Q: What does r²SCAN with spin–orbit coupling give for electrons in SrY2F8 in C2/m?
A: The highest power factor over relaxation time (300 K) is 3.9 ×10¹⁰ W/(m K² s), the highest power factor over relaxation time (600 K) is 9.9 ×10¹⁰ W/(m K² s) and the highest power factor over relaxation time (900 K) is 16 ×10¹⁰ W/(m K² s).

Task: estimate the r²SCAN with spin–orbit coupling result for holes in LiB6C in Amm2.
Answer: highest power factor over relaxation time (300 K) 13 ×10¹⁰ W/(m K² s), highest power factor over relaxation time (600 K) 45 ×10¹⁰ W/(m K² s) and highest power factor over relaxation time (900 K) 83 ×10¹⁰ W/(m K² s)

Q: What does HSE06 with spin–orbit coupling give for holes in SnPO3F in P21/c?
A: The highest power factor over relaxation time (600 K) is 21 ×10¹⁰ W/(m K² s) and the highest power factor over relaxation time (900 K) is 30 ×10¹⁰ W/(m K² s).

Q: What does HSE06 with spin–orbit coupling give for CB electrons in BaSrTe4 in P4/nbm?
A: The highest power factor over relaxation time (with a coefficient of at least 100 microvolt per K, 300 K) is 32 ×10¹⁰ W/(m K² s).

Q: What does HSE06 with spin–orbit coupling give for holes in Ag2HgGeS4 in Pc?
A: The highest power factor over relaxation time (with a coefficient of at least 100 microvolt per K, 300 K) is 8.5 ×10¹⁰ W/(m K² s).

Q: What does r²SCAN with spin–orbit coupling give for CB electrons in Zr2SeS3 in C2/m (remark: The undoped crystal's own electrons and holes change the coefficient by 10 μV/K or more up to 10¹⁸ per cm³ at 900 K, and the second set's often at heavier doping and lower temperature too. Those values hang on the gap, and on giving electrons and holes the same relaxation time. r2SCAN usually makes a gap too narrow. HSE06 gives these bands a gap of 1.26 eV)?
A: The highest power factor over relaxation time (300 K) is 15 ×10¹⁰ W/(m K² s), the highest power factor over relaxation time (600 K) is 37 ×10¹⁰ W/(m K² s) and the highest power factor over relaxation time (900 K) is 58 ×10¹⁰ W/(m K² s).

Task: estimate the r²SCAN with spin–orbit coupling result for holes in Sr2ZnGe2OS6 in P-421m.
Answer: highest power factor over relaxation time (300 K) 16 ×10¹⁰ W/(m K² s), highest power factor over relaxation time (600 K) 19 ×10¹⁰ W/(m K² s) and highest power factor over relaxation time (900 K) 19 ×10¹⁰ W/(m K² s)

Task: estimate the r²SCAN with spin–orbit coupling result for electrons in TlPt2S3 in P-3m1 (remark: The undoped crystal's own electrons and holes change the coefficient by 10 μV/K or more up to 10¹⁸ per cm³ at 900 K, and the second set's often at heavier doping and lower temperature too. Those values hang on the gap, and on giving electrons and holes the same relaxation time. r2SCAN usually makes a gap too narrow. HSE06 gives these bands a gap of 1.51 eV).
Answer: highest power factor over relaxation time (300 K) 30 ×10¹⁰ W/(m K² s), highest power factor over relaxation time (600 K) 57 ×10¹⁰ W/(m K² s) and highest power factor over relaxation time (900 K) 69 ×10¹⁰ W/(m K² s)

Q: What does r²SCAN with spin–orbit coupling give for holes in Mg5CdS6 in C2/m?
A: The highest power factor over relaxation time (with a coefficient of at least 100 microvolt per K, 300 K) is 24 ×10¹⁰ W/(m K² s).

Q: What does HSE06 with spin–orbit coupling give for CB electrons in Ag2HgSnSe3S in Cm?
A: The highest power factor over relaxation time (300 K) is 1.1 ×10¹⁰ W/(m K² s), the highest power factor over relaxation time (600 K) is 3.1 ×10¹⁰ W/(m K² s) and the highest power factor over relaxation time (900 K) is 5.8 ×10¹⁰ W/(m K² s).

Task: estimate the r²SCAN+U with spin–orbit coupling result for holes in YCo3O6 in C2/m.
Answer: highest power factor over relaxation time (300 K) 25 ×10¹⁰ W/(m K² s), highest power factor over relaxation time (600 K) 37 ×10¹⁰ W/(m K² s) and highest power factor over relaxation time (900 K) 39 ×10¹⁰ W/(m K² s)

Task: estimate the r²SCAN with spin–orbit coupling result for CB electrons in Ag6Mo2O7ClF3 in P3m1.
Answer: highest power factor over relaxation time (300 K) 3.7 ×10¹⁰ W/(m K² s), highest power factor over relaxation time (600 K) 8.8 ×10¹⁰ W/(m K² s) and highest power factor over relaxation time (900 K) 12 ×10¹⁰ W/(m K² s)

Task: estimate the r²SCAN with spin–orbit coupling result for holes in La3WN5 in I4/mcm (remark: The undoped crystal's own electrons and holes change the coefficient by 10 μV/K or more up to 10¹⁸ per cm³ at 900 K, and the second set's often at heavier doping and lower temperature too. Those values hang on the gap, and on giving electrons and holes the same relaxation time. r2SCAN usually makes a gap too narrow. HSE06 gives these bands a gap of 1.57 eV).
Answer: highest power factor over relaxation time (300 K) 28 ×10¹⁰ W/(m K² s), highest power factor over relaxation time (600 K) 64 ×10¹⁰ W/(m K² s) and highest power factor over relaxation time (900 K) 89 ×10¹⁰ W/(m K² s)

Q: What does HSE06 with spin–orbit coupling give for holes in double perovskite Cs2NaBiCl6?
A: The highest power factor over relaxation time (300 K) is 19 ×10¹⁰ W/(m K² s), the highest power factor over relaxation time (600 K) is 24 ×10¹⁰ W/(m K² s) and the highest power factor over relaxation time (900 K) is 25 ×10¹⁰ W/(m K² s).

Q: What does r²SCAN with spin–orbit coupling give for electrons in Cs2SnAs2 in Ibam?
A: The highest power factor over relaxation time (300 K) is 27 ×10¹⁰ W/(m K² s), the highest power factor over relaxation time (600 K) is 47 ×10¹⁰ W/(m K² s) and the highest power factor over relaxation time (900 K) is 57 ×10¹⁰ W/(m K² s).

Task: estimate the HSE06 with spin–orbit coupling result for CB electrons in Rb5InPb8 in R-3m.
Answer: highest power factor over relaxation time (300 K) 22 ×10¹⁰ W/(m K² s), highest power factor over relaxation time (600 K) 38 ×10¹⁰ W/(m K² s) and highest power factor over relaxation time (900 K) 44 ×10¹⁰ W/(m K² s)

Q: What does HSE06 with spin–orbit coupling give for holes in Ga5P3Se3 in Pmm2?
A: The highest power factor over relaxation time (300 K) is 6.5 ×10¹⁰ W/(m K² s), the highest power factor over relaxation time (600 K) is 12 ×10¹⁰ W/(m K² s) and the highest power factor over relaxation time (900 K) is 18 ×10¹⁰ W/(m K² s).

Q: What does r²SCAN with spin–orbit coupling give for holes in chalcopyrite-type CuPN2?
A: The highest power factor over relaxation time (300 K) is 22 ×10¹⁰ W/(m K² s), the highest power factor over relaxation time (600 K) is 24 ×10¹⁰ W/(m K² s) and the highest power factor over relaxation time (900 K) is 21 ×10¹⁰ W/(m K² s).

Task: estimate the r²SCAN with spin–orbit coupling result for CB electrons in GeO in Pca21.
Answer: highest power factor over relaxation time (300 K) 24 ×10¹⁰ W/(m K² s), highest power factor over relaxation time (600 K) 66 ×10¹⁰ W/(m K² s) and highest power factor over relaxation time (900 K) 100 ×10¹⁰ W/(m K² s)

Task: estimate the r²SCAN with spin–orbit coupling result for holes in CaRh2B2 in Fddd (remark: The undoped crystal's own electrons and holes change the coefficient by 10 μV/K or more up to 10²¹ per cm³ at 300 K, up to 10²¹ at 600 K and up to 10²¹ at 900 K, and the second set's often at heavier doping and lower temperature too. Those values hang on the overlap, and on giving electrons and holes the same relaxation time. r2SCAN can close a real gap. HSE06 gives these bands no gap).
Answer: highest power factor over relaxation time (300 K) 1.4 ×10¹⁰ W/(m K² s), highest power factor over relaxation time (600 K) 6.6 ×10¹⁰ W/(m K² s) and highest power factor over relaxation time (900 K) 12 ×10¹⁰ W/(m K² s)

Task: estimate the HSE06 with spin–orbit coupling result for CB electrons in BaSc2F8 in C2/m (remark: The electrons are so heavy that they may hop rather than move in bands, which the calculation assumes).
Answer: highest power factor over relaxation time (300 K) 13 ×10¹⁰ W/(m K² s), highest power factor over relaxation time (600 K) 21 ×10¹⁰ W/(m K² s) and highest power factor over relaxation time (900 K) 24 ×10¹⁰ W/(m K² s)

Task: estimate the r²SCAN with spin–orbit coupling result for CB electrons in Ag2GaAlS4 in I-4.
Answer: highest power factor over relaxation time (300 K) 1.9 ×10¹⁰ W/(m K² s), highest power factor over relaxation time (600 K) 5.1 ×10¹⁰ W/(m K² s) and highest power factor over relaxation time (900 K) 9.1 ×10¹⁰ W/(m K² s)

Q: What does HSE06 with spin–orbit coupling give for holes in Ag2CdSiSe2S2 in Fmm2?
A: The highest power factor over relaxation time (300 K) is 9.4 ×10¹⁰ W/(m K² s), the highest power factor over relaxation time (600 K) is 25 ×10¹⁰ W/(m K² s) and the highest power factor over relaxation time (900 K) is 37 ×10¹⁰ W/(m K² s).

Q: What does r²SCAN with spin–orbit coupling give for CB electrons in Na2MgAlF7 in Imma?
A: The highest power factor over relaxation time (300 K) is 3.2 ×10¹⁰ W/(m K² s), the highest power factor over relaxation time (600 K) is 8.9 ×10¹⁰ W/(m K² s) and the highest power factor over relaxation time (900 K) is 16 ×10¹⁰ W/(m K² s).